PBEsol predicts that InNaO [P4/mmm, no. 123] has a volume of the conventional unit cell (Z = 1) of 49.80 Å³.
r2SCAN gives CdBe(SCN)4 [C2] a cell volume V of 817.3 Å³, a number of formula units Z of 2 and a volume per atom of 29.19 Å³.
BEEF-vdW predicts that murdochite-type Mg₆MnO₈ has a unit-cell volume of 608.6 Å³, a number of formula units Z of 4 and a volume per atom of 10.14 Å³.
rVV10 predicts that Y2ZnPt3 [R-3m] has a unit cell volume (hexagonal axes) of 346.9 Å³ and a number of formula units Z of 3.
r2SCAN gives CuLi₂Sb [F4̄3m, no. 216] a cell volume V of 249.8 Å³ and a number of atoms in the cell of 16.
r2SCAN predicts that ScY [Cm, no. 8] has a cell volume (Z = 6) of 349.2 Å³ and a volume per atom of 29.10 Å³.
RPBE gives tetragonal F₂HK a volume of the unit cell (Z = 4) of 253.8 Å³ and a volume per atom of 15.86 Å³.
PBEsol gives SnO2 [Pbca] a cell volume V of 264.5 Å³ and a number of formula units Z of 8.
r2SCAN predicts that W2Ru5Al [Amm2] has a volume of the unit cell (16 atoms) of 226.0 Å³.
PET-OMat-S (machine-learned potential) gives Ge₅MgMn₆Sn [P6̄m2, no. 187] a conventional cell volume of 192.4 Å³ and a number of atoms in the cell of 13.
PBEsol gives BaPb2Nb2O8 [R3m] a cell volume V (hexagonal axes, 39 atoms) of 647.4 Å³.
PBEsol gives NiAgCu2 [I-4m2] a conventional cell volume of 99.16 Å³, a number of atoms in the cell of 8 and a volume per atom of 12.40 Å³.